Computed values

Within PBEsol, CaGeIn4Se8 (#160) is found to have an energy of formation of -0.60 eV per atom.